DFT results

compound	space group	theory	cell volume (Z = 2) [Å³]	volume per atom [Å³]
orthorhombic PdSb$_{2}$Sn	Cmmm, No. 65	PET-MAD-S 1.6 (machine-learned potential)	198.2	24.77